{"compound": "monoclinic Sr2NpZrO6", "space_group": "C2/m, No. 12", "system": "recoil-free γ-ray resonance absorption by neptunium-237", "method": "r2SCAN meta-GGA", "δ(Np) relative to NpAl2 [mm/s]": -11}